Calculated properties

## Y4Rh3Au (space group P4/mmm)
r²SCAN results
remark: metallic, and in good metals electrons carry most of the heat
Debye temperature: 233 K
minimum lattice thermal conductivity: 0.59 W/(m K)